First-principles data

According to r²SCAN, hexagonal Hf4AuGaN2 in P-6m2 has an energy above hull of 65 meV/atom, a cohesive energy of 6.36 eV/atom, a states at Fermi level of 0.31 per eV per atom, an unenhanced Sommerfeld coefficient of 5.92 mJ/(mol K²), a density of 13.4 g/cm³ and a formation energy with spin-orbit coupling of -1.211 eV/atom.
At the r²SCAN level, hexagonal ScCo4In in P6_3mc shows an energy above hull of 6 meV/atom, a cohesive energy of 4.41 eV/atom, a states at Fermi level of 0.99 per eV per atom, an unenhanced Sommerfeld coefficient of 14.04 mJ/(mol K²) and a density of 7.93 g/cm³.
At the r²SCAN level, hexagonal ScCu2Ga in P6_3/mmc shows an energy above hull of 18 meV/atom, a cohesive energy of 4.07 eV/atom, a states at Fermi level of 0.53 per eV per atom, an unenhanced Sommerfeld coefficient of 5.04 mJ/(mol K²) and a density of 6.65 g/cm³.
According to r²SCAN, monoclinic V3Te4 in C2/m has an energy above hull of 0.0 meV/atom, a cohesive energy of 3.89 eV/atom, a states at Fermi level of 0.60 per eV per atom, an unenhanced Sommerfeld coefficient of 9.94 mJ/(mol K²), a density of 6.42 g/cm³ and a formation energy with spin-orbit coupling of -0.588 eV/atom.
According to r²SCAN, orthorhombic GdY2Mg3ZnGa2 in Amm2 has an energy above hull of 0.0 meV/atom, a cohesive energy of 3.23 eV/atom, a states at Fermi level of 0.39 per eV per atom, an unenhanced Sommerfeld coefficient of 8.28 mJ/(mol K²) and a density of 5.00 g/cm³.
According to r²SCAN, monoclinic CaY3Ir in P2_1/m has an energy above hull of 48 meV/atom, a cohesive energy of 4.75 eV/atom, a states at Fermi level of 0.86 per eV per atom, an unenhanced Sommerfeld coefficient of 10.15 mJ/(mol K²), a density of 5.43 g/cm³ and a formation energy with spin-orbit coupling of -0.424 eV/atom.
According to r²SCAN, orthorhombic Ca2Co2RhIr2B4 in Fmmm has an energy above hull of 81 meV/atom, a cohesive energy of 5.79 eV/atom, a states at Fermi level of 0.42 per eV per atom, an unenhanced Sommerfeld coefficient of 10.8 mJ/(mol K²), a density of 8.61 g/cm³ and a formation energy with spin-orbit coupling of -0.504 eV/atom.
According to r²SCAN+rVV10, Pd3AuTe6 in R3 has an energy above hull of 106 meV/atom, a cohesive energy of 3.43 eV/atom, a states at Fermi level of 0.51 per eV per atom, an unenhanced Sommerfeld coefficient of 12.1 mJ/(mol K²), a density of 8.42 g/cm³ and a formation energy with spin-orbit coupling of -0.205 eV/atom.
According to r²SCAN+rVV10, hexagonal BaPdBi in P6_3/mmc has an energy above hull of 0.0 meV/atom, a cohesive energy of 3.92 eV/atom, a states at Fermi level of 0.78 per eV per atom, an unenhanced Sommerfeld coefficient of 5.52 mJ/(mol K²), a density of 8.05 g/cm³ and a formation energy with spin-orbit coupling of -0.836 eV/atom.
According to r²SCAN, monoclinic Sc6GeP2Se3 in C2/m has an energy above hull of 5 meV/atom, a cohesive energy of 5.24 eV/atom, a states at Fermi level of 0.34 per eV per atom, an unenhanced Sommerfeld coefficient of 9.6 mJ/(mol K²) and a density of 4.43 g/cm³.
At the r²SCAN level, hexagonal Ba5Ga5Sb in P-6m2 shows an energy above hull of 16 meV/atom, a cohesive energy of 3.15 eV/atom, a states at Fermi level of 0.23 per eV per atom, an unenhanced Sommerfeld coefficient of 5.8 mJ/(mol K²), a density of 5.65 g/cm³ and a formation energy with spin-orbit coupling of -0.699 eV/atom.
At the r²SCAN level, tetragonal copper dialuminide (CuAl2) in I4_1/amd shows an energy above hull of 120 meV/atom, a cohesive energy of 3.78 eV/atom, a states at Fermi level of 0.30 per eV per atom, an unenhanced Sommerfeld coefficient of 2.16 mJ/(mol K²) and a density of 4.39 g/cm³. In the lab, CuAl2 (θ, I4/mcm) shows a density of 4.36 g/cm³.
At the r²SCAN+U level, orthorhombic CrGeO4 in Cmmm shows an energy above hull of 35 meV/atom, a states at Fermi level of 0.08 per eV per atom, an unenhanced Sommerfeld coefficient of 1.14 mJ/(mol K²) and a density of 5.51 g/cm³.
According to r²SCAN, rhombohedral BaCuGa2 in R-3m has an energy above hull of 73 meV/atom, a cohesive energy of 3.26 eV/atom, a states at Fermi level of 0.64 per eV per atom, an unenhanced Sommerfeld coefficient of 6.04 mJ/(mol K²) and a density of 5.94 g/cm³.
At the r²SCAN level, Hf3AuCN in P-3m1 shows an energy above hull of 85 meV/atom, a cohesive energy of 6.97 eV/atom, a states at Fermi level of 0.28 per eV per atom, an unenhanced Sommerfeld coefficient of 3.96 mJ/(mol K²), a density of 14.22 g/cm³ and a formation energy with spin-orbit coupling of -1.165 eV/atom.
According to r²SCAN, orthorhombic HfAgAu2 in Pmmn has an energy above hull of 52 meV/atom, a cohesive energy of 4.41 eV/atom, a states at Fermi level of 0.41 per eV per atom, an unenhanced Sommerfeld coefficient of 3.84 mJ/(mol K²), a density of 15.72 g/cm³ and a formation energy with spin-orbit coupling of -0.416 eV/atom.
At the r²SCAN level, tetragonal Ba5In2Ge in I4/mcm shows an energy above hull of 68 meV/atom, a cohesive energy of 2.84 eV/atom, a states at Fermi level of 0.49 per eV per atom, an unenhanced Sommerfeld coefficient of 9.28 mJ/(mol K²) and a density of 4.83 g/cm³.
According to r²SCAN, tetragonal Ca2RhIr3Si4 in P-4m2 has an energy above hull of 51 meV/atom, a cohesive energy of 5.94 eV/atom, a states at Fermi level of 0.42 per eV per atom, an unenhanced Sommerfeld coefficient of 10.0 mJ/(mol K²), a density of 8.67 g/cm³ and a formation energy with spin-orbit coupling of -0.971 eV/atom.
According to r²SCAN+rVV10, tetragonal Cs2IrI2Cl4 in I4/mmm has an energy above hull of 21 meV/atom, a cohesive energy of 3.24 eV/atom, a states at Fermi level of 0.51 per eV per atom, an unenhanced Sommerfeld coefficient of 10.80 mJ/(mol K²), a density of 4.97 g/cm³ and a formation energy with spin-orbit coupling of -1.338 eV/atom.
At the r²SCAN level, rhombohedral Sr2Ag12Ga5 in R-3m shows an energy above hull of 52 meV/atom, a cohesive energy of 2.90 eV/atom, a states at Fermi level of 0.26 per eV per atom, an unenhanced Sommerfeld coefficient of 11.8 mJ/(mol K²) and a density of 8.20 g/cm³.
At the r²SCAN level, tetragonal Sr2RhPd4Sn3 in P-4m2 shows an energy above hull of 108 meV/atom, a cohesive energy of 4.12 eV/atom, a states at Fermi level of 0.74 per eV per atom, an unenhanced Sommerfeld coefficient of 17.5 mJ/(mol K²), a density of 8.01 g/cm³ and a formation energy with spin-orbit coupling of -0.594 eV/atom.
According to r²SCAN, rhombohedral Sc8SbAs3Te4 in R-3m has an energy above hull of 47 meV/atom, a cohesive energy of 4.71 eV/atom, a states at Fermi level of 0.47 per eV per atom, an unenhanced Sommerfeld coefficient of 17.8 mJ/(mol K²), a density of 5.34 g/cm³ and a formation energy with spin-orbit coupling of -1.427 eV/atom.
According to r²SCAN, Hf3AlB4 in Pmmm has an energy above hull of 76 meV/atom, a cohesive energy of 6.78 eV/atom, a states at Fermi level of 0.26 per eV per atom, an unenhanced Sommerfeld coefficient of 4.96 mJ/(mol K²), a density of 10.57 g/cm³ and a formation energy with spin-orbit coupling of -0.847 eV/atom.
At the r²SCAN level, orthorhombic Y2Co2In in Cmmm shows an energy above hull of 13 meV/atom, a cohesive energy of 4.36 eV/atom, a states at Fermi level of 0.51 per eV per atom, an unenhanced Sommerfeld coefficient of 5.95 mJ/(mol K²) and a density of 6.48 g/cm³.
At the r²SCAN level, monoclinic NiPt6Ga2 in C2/m shows an energy above hull of 66 meV/atom, a cohesive energy of 5.31 eV/atom, a states at Fermi level of 0.59 per eV per atom, an unenhanced Sommerfeld coefficient of 12.51 mJ/(mol K²), a density of 17.24 g/cm³ and a formation energy with spin-orbit coupling of -0.346 eV/atom.
At the r²SCAN level, ZrPdPtIn in F-43m shows an energy above hull of 30 meV/atom, a cohesive energy of 5.33 eV/atom, a states at Fermi level of 0.58 per eV per atom, an unenhanced Sommerfeld coefficient of 5.48 mJ/(mol K²), a density of 11.77 g/cm³ and a formation energy with spin-orbit coupling of -0.852 eV/atom.
According to r²SCAN, tetragonal CaPdCuAs2 in I-4m2 has an energy above hull of 40 meV/atom, a cohesive energy of 3.85 eV/atom, a states at Fermi level of 0.24 per eV per atom, an unenhanced Sommerfeld coefficient of 2.80 mJ/(mol K²) and a density of 6.54 g/cm³.
At the r²SCAN level, tetragonal Ba2Pt4AgGe3 in P-4m2 shows an energy above hull of 71 meV/atom, a cohesive energy of 4.83 eV/atom, a states at Fermi level of 0.50 per eV per atom, an unenhanced Sommerfeld coefficient of 11.8 mJ/(mol K²), a density of 10.78 g/cm³ and a formation energy with spin-orbit coupling of -0.670 eV/atom.
According to r²SCAN+rVV10, monoclinic PtRh5Te12 in C2/m has an energy above hull of 57 meV/atom, a cohesive energy of 4.04 eV/atom, a states at Fermi level of 0.45 per eV per atom, an unenhanced Sommerfeld coefficient of 19.1 mJ/(mol K²), a density of 8.22 g/cm³ and a formation energy with spin-orbit coupling of -0.416 eV/atom.
According to r²SCAN, EuAu3In3 in Pmmn has an energy above hull of 0.0 meV/atom, a cohesive energy of 3.37 eV/atom, a states at Fermi level of 0.41 per eV per atom, an unenhanced Sommerfeld coefficient of 6.79 mJ/(mol K²), a density of 11.17 g/cm³ and a formation energy with spin-orbit coupling of -0.571 eV/atom.
At the r²SCAN+rVV10 level, tetragonal Ca2InBi5 in I4/mmm shows an energy above hull of 78 meV/atom, a cohesive energy of 2.91 eV/atom, a states at Fermi level of 0.48 per eV per atom, an unenhanced Sommerfeld coefficient of 9.12 mJ/(mol K²), a density of 8.71 g/cm³ and a formation energy with spin-orbit coupling of -0.429 eV/atom.
At the r²SCAN+rVV10 level, tetragonal NiMnSe2 in P4/mmm shows an energy above hull of 92 meV/atom, a cohesive energy of 4.00 eV/atom, a states at Fermi level of 0.11 per eV per atom, an unenhanced Sommerfeld coefficient of 1.04 mJ/(mol K²) and a density of 6.31 g/cm³.